DFT results

monoclinic sodium thallium protactinium telluride NaTl2PaTe4 (P2/m) by r²SCAN+rVV10 -> average net Bader charge per Na atom 0.84 e, average net Bader charge per Tl atom 0.48 e, average net Bader charge per Pa atom 1.88 e, average net Bader charge per Te atom -0.92 e
monoclinic MoO2(HPO4)·H2O (P21/m) by r²SCAN+rVV10 -> average net Bader charge per Mo atom 2.87 e, average net Bader charge per H atom 0.66 e, average net Bader charge per P atom 3.91 e, average net Bader charge per O atom -1.25 e
tetragonal CrGeWO6 (P42nm) by r²SCAN+U -> average net Bader charge per Cr atom 1.93 e, average net Bader charge per Ge atom 2.56 e, average net Bader charge per W atom 2.93 e, average net Bader charge per O atom -1.24 e
orthorhombic ordered TiI1.5Cl0.5 (Pmn21) by r²SCAN+U+rVV10 -> average net Bader charge per Ti atom 1.41 e, average net Bader charge per I atom -0.67 e, average net Bader charge per Cl atom -0.80 e